Simulation summary

Within PET-OMAD-S (machine-learned potential), Rb<sub>2</sub>SrCdSb<sub>2</sub> in #115 is found to have a cell volume V (Z = 1) of 224.9 Å³ and a volume per atom of 37.49 Å³.
Within r²SCAN, SrPtSe<sub>2</sub> in #127 is found to have a volume of the conventional unit cell (8 atoms) of 190.3 Å³.
Ni<sub>7</sub>SiAs<sub>2</sub> in #139 was studied in r²SCAN, where its unit cell volume (Z = 2) equals 241.6 Å³.
Within HSE, Ca3Zn in Pm-3m is found to have a unit cell volume (4 atoms) of 136.0 Å³.
Y<sub>4</sub>CNS<sub>2</sub> in #10 was studied in HSE, where its cell volume V equals 145.1 Å³ and its number of atoms in the cell equals 8.
Al<sub>3</sub>AsBi<sub>2</sub> in #156 was studied in PET-OMat-S (machine-learned potential), where its unit cell volume (6 atoms) equals 180.1 Å³.
Within r²SCAN, Ba<sub>2</sub>LaAgF<sub>8</sub> in #139 is found to have a cell volume V of 431.2 Å³ and a number of formula units Z of 2.
Within MACE-MPA-0 (machine-learned potential), HgZnAsBr in #160 is found to have a volume of the unit cell (hexagonal axes, Z = 3) of 368.4 Å³.
Within GGA-PBEsol, Hf2RuPdP2 in Ama2 is found to have a unit cell volume of 829.3 Å³, a number of atoms in the cell of 48 and a volume per atom of 17.28 Å³.
RbMgInF<sub>4</sub> in #107 was studied in rev-vdW-DF2, where its unit-cell volume equals 235.5 Å³, its number of formula units Z equals 2 and its volume per atom equals 16.82 Å³.
Within PET-OMAD-S (machine-learned potential), ZrO2 in Pnma is found to have a unit cell volume of 251.0 Å³ and a number of formula units Z of 4.
Within r²SCAN, MnRuOsSn in #216 is found to have a unit cell volume (16 atoms) of 240.5 Å³ and a volume per atom of 15.03 Å³.
Within GGA-PBEsol, RuPtAl2 in P4/mmm is found to have a volume of the unit cell of 54.10 Å³ and a number of atoms in the cell of 4.
Within HSEsol, Na<sub>2</sub>GeN<sub>2</sub> in #139 is found to have a cell volume (10 atoms) of 160.1 Å³ and a volume per atom of 16.01 Å³.
Within PET-MAD-S 1.6 (machine-learned potential), Na2RaSnSe4 in I-42m is found to have a conventional cell volume of 504.3 Å³ and a number of formula units Z of 2.
TiGe in F-43m was studied in LDA, where its unit cell volume equals 186.5 Å³ and its number of formula units Z equals 4.